CaBe2P2 (No. 164) by DFT-HSE06 => unit cell volume 79.75 Å³, number of formula units Z 1, volume per atom 15.95 Å³
Pb4GeS5 (No. 79) by PET-OMAD-S (machine-learned potential) => unit cell volume (Z = 2) 493.2 Å³
In3BP2As2 (Cmm2) by PET-OMat-S (machine-learned potential) => conventional cell volume 373.7 Å³, number of atoms in the cell 16
TeO2 (tellurium dioxide) (No. 13) by r2SCAN+rVV10 => cell volume 1232 Å³, number of atoms in the cell 78, volume per atom 15.80 Å³
rock-salt ZrC (Fm-3m) by DFT-PBEsol => cell volume V (Z = 4) 101.9 Å³, volume per atom 12.74 Å³
cubic double perovskite strontium chromium rhenium oxide by DFT-PBEsol (remark: doubtful) => volume of the unit cell (40 atoms) 461.5 Å³
LiIrO3 (No. 161) by DFT-r2SCAN => cell volume (hexagonal axes) 288.0 Å³, number of atoms in the cell 30, volume per atom 9.600 Å³
CaNi2Al (R-3m) by rSCAN => cell volume V (hexagonal axes) 216.1 Å³, number of formula units Z 3, volume per atom 18.01 Å³
Cs6W2O9 (I4/m) by DFT-r2SCAN => unit-cell volume (Z = 2) 845.2 Å³, volume per atom 24.86 Å³
C6H4BrNO3 (P21/c) by rVV10 => unit cell volume 702.1 Å³, number of formula units Z 4, volume per atom 11.70 Å³
AlGe2AsO8 (No. 71) by r2SCAN+rVV10 => unit cell volume 217.9 Å³, number of atoms in the cell 24, volume per atom 9.080 Å³
KFeTe2 (No. 122) by r2SCAN+rVV10 => volume of the conventional unit cell 545.6 Å³, number of atoms in the cell 16
MgCdSi2As4 (No. 82) by DFT-PBEsol => cell volume V 376.9 Å³, number of atoms in the cell 16
Cs2SnGeBr6 (Fm-3m) by r2SCAN+rVV10 => unit cell volume 1426 Å³, number of atoms in the cell 40
Hf5TeSe7 (Cm) by MACE-MPA-0 (machine-learned potential) => conventional cell volume (26 atoms) 630.8 Å³
Ta12MoO33 (No. 5) by DFT-HSE06 => cell volume 1268 Å³, number of formula units Z 2